compound & symmetry & method & result \\
\hline
SrCaPd2H4 & P4/mmm & PBEsol with the coupling to phonons & γ 6.44 mJ/(mol K²) \\
NiSeS & Pca2$_{1}$ & r2SCAN+rVV10 & net spin moment 0.0 μ_B/atom \\